Formula  Symmetry  Functional  Result
GdGeNiSi2  P2/m, #10  PBE+U  unit cell volume 172.5 Å³; number of atoms in the cell 10
Li2VNbO6  R3  PBEsol  unit cell volume (hexagonal axes, Z = 3) 297.6 Å³; volume per atom 9.921 Å³